First-principles data

Q: What does r2SCAN+rVV10 shifted to the HSE06 gap give for C13H16N2O3Pd (space group P-1, triclinic)?
A: The static index of refraction (electronic only) is 1.79, the high-frequency relative permittivity is 3.22, the real part of the complex refractive index at 589 nm is 1.84, the long-wavelength birefringence is 0.342, the double refraction for 589 nm light is 0.385 and the Abbe number is 24.